Calculated properties

ScTiO in P4/nmm
functional: r2SCAN
unit cell volume (6 atoms): 79.50 Å³

anti-Ruddlesden-Popper Sr4P2O in I4/mmm
functional: HSE06
unit cell volume (Z = 2): 367.5 Å³

In2Al5P3As4 in R3m
functional: LDA
unit cell volume (hexagonal axes): 953.5 Å³
number of atoms in the cell: 42

Sr6Mg2Sb2Te5 in P-3m1
functional: r2SCAN+rVV10
unit cell volume (Z = 1): 522.9 Å³

Au2Pb5 in R-3m
functional: r2SCAN
unit cell volume (hexagonal axes): 613.6 Å³
number of formula units Z: 3
volume per atom: 29.22 Å³

CuFeP in P-62m
functional: PBE
unit cell volume: 107.9 Å³
number of formula units Z: 3

Ca3In2O6 in I4/mmm
functional: MACE-MPA-0 (machine-learned potential)
unit cell volume (22 atoms): 334.1 Å³
volume per atom: 15.19 Å³

wurtzite AgBr
functional: PBEsol
unit cell volume (Z = 2): 115.5 Å³
volume per atom: 28.88 Å³

ScMn3S4 in Pm-3m
functional: PBEsol
remark: not the ground state
unit cell volume (8 atoms): 128.7 Å³

TiSnO4 in Cmmm
functional: PBEsol
unit cell volume: 135.5 Å³
number of formula units Z: 2

Au2InPdSb2 in R3m
functional: OFR2
unit cell volume (hexagonal axes, Z = 3): 407.8 Å³

Zr2Ag2Al in I4/mmm
functional: r2SCAN
unit cell volume (10 atoms): 189.8 Å³